Calculated properties

At the r²SCAN+U level, AlB2CoO6 (R-3) shows a cell volume (hexagonal axes, 30 atoms) of 236.7 Å³. At the SCAN level, Pd2PtZr (P4/mmm) shows a unit-cell volume (4 atoms) of 63.17 Å³. According to GGA-PBE, Al2LaOs3 (P6/mmm) has a volume of the conventional unit cell of 107.3 Å³, a number of formula units Z of 1 and a volume per atom of 17.89 Å³. According to PET-MAD-S 1.6 (machine-learned potential), ordered In0.5Al0.5As0.5Sb0.5 (Pmm2) has a volume of the conventional unit cell (4 atoms) of 114.8 Å³. According to SevenNet-l3i5 (machine-learned potential), CdFeTl5 (Ama2) (remark: doubtful: it relaxed to a cell whose proportions differ from the given one's by over 8%) has a volume of the unit cell (28 atoms) of 770.0 Å³ and a volume per atom of 27.50 Å³. At the r²SCAN+rVV10 level, CdHIS (P63mc) shows a unit cell volume (8 atoms) of 192.9 Å³. According to GGA-PBEsol, AlCo (P213) has a conventional cell volume of 93.89 Å³, a number of formula units Z of 4 and a volume per atom of 11.74 Å³. At the GGA-PBEsol level, AlBa (Pm-3m) shows a unit cell volume (2 atoms) of 66.84 Å³.